Computed values

With DFT-r2SCAN, we obtain for orthorhombic CuPt2Mg3 in Cmmm, #65 a conventional cell volume (12 atoms) of 185.0 Å³.
Calculations on triclinic Ir5Mo4Ge in P1, #1 with DFT-r2SCAN yield a conventional cell volume of 1188 Å³ and a number of formula units Z of 8.
Calculations on tetragonal Ag2Ni4MoTi in P-4m2, #115 with DFT-PBEsol yield a conventional cell volume of 105.6 Å³, a number of formula units Z of 1 and a volume per atom of 13.20 Å³.
With PET-OMAD-S (machine-learned potential), we obtain for Al4Zr3C6 in R-3m a conventional cell volume (hexagonal axes) of 468.5 Å³ and a number of formula units Z of 3.
Calculations on La3Y2LuSb3P3 in Cm with DFT-r2SCAN yield a conventional cell volume (24 atoms) of 681.6 Å³ and a volume per atom of 28.40 Å³.
Calculations on rhombohedral WHf3Sc4N8 in R-3m, #166 with DFT-PBEsol yield a conventional cell volume (hexagonal axes) of 527.0 Å³ and a number of formula units Z of 3.
With DFT-PBEsol, we obtain for In2AlPSb2 in P3m1 a conventional cell volume of 177.2 Å³ and a number of atoms in the cell of 6.
With r2SCAN+U, we obtain for MgMnO2 in C2/c a conventional cell volume of 325.1 Å³, a number of atoms in the cell of 32 and a volume per atom of 10.16 Å³.
Calculations on 2H-silver cobaltite in P6_3/mmc, #194 with DFT (LDA) yield a conventional cell volume (Z = 2) of 82.62 Å³.
Calculations on tetragonal AlCu2Co2 in I4/mmm, #139 with DFT-PBEsol yield a conventional cell volume of 111.3 Å³ and a number of atoms in the cell of 10.
With PET-OMAD-S (machine-learned potential), we obtain for rhombohedral Pb7S3Se4 in R3m, #160 a conventional cell volume (hexagonal axes) of 1144 Å³, a number of formula units Z of 3 and a volume per atom of 27.24 Å³.
Calculations on trigonal Sc2YN3 in P-3m1, #164 with PET-OMat-S (machine-learned potential) yield a conventional cell volume (Z = 1) of 75.48 Å³.